Simulation summary

Q: What does PET-MAD-S 1.6 (machine-learned potential) give for ordered LaAuGe0.5Sn0.5 in P3m1?
A: The conventional cell volume (6 atoms) is 152.3 Å³ and the volume per atom is 25.39 Å³.

Task: estimate the PBEsol result for Cu4CdSi2S7 in C2.
Answer: conventional cell volume (28 atoms) 502.4 Å³ and volume per atom 17.94 Å³